When monoclinic SiMo₄Ge₇ (Pm, no. 6) is calculated with PBEsol, the cell volume V is 182.9 Å³, the number of formula units Z is 1 and the volume per atom is 15.24 Å³.
We ran PBEsol on D03 Cu₃Al and found that its cell volume is 192.3 Å³, its number of formula units Z is 4 and its volume per atom is 12.02 Å³.